DFT results

We ran r2SCAN on the (10-10) surface of KNbS2 in P63/mmc (ending in S over KNb, from the bulk band edges) and found that its conduction band minimum below the vacuum level is 2.11 eV. When the (10-10) surface of YAl3C3 in P63/mmc (ending in Al2C (out of Al3C3) over AlC2 (out of Al3C3) and 2 Y, from the bulk band edges) is calculated with r2SCAN, the conduction band minimum below the vacuum level is 3.51 eV. When the (10-10) face of 6H-ZnS (top layer ZnS, then ZnS, from the bulk band edges) is calculated with r2SCAN, the conduction band minimum below the vacuum level is 3.88 eV. Experiment gives ZnS (zincblende, F-43m) a surface electron affinity of 3.9 eV. We ran r2SCAN on the (0001) surface of CsK2Sc(PO4)2 in P-3m1 (ending in half a plane of Cs over O, from the bulk band edges) and found that its conduction band minimum below the vacuum level is 0.60 eV.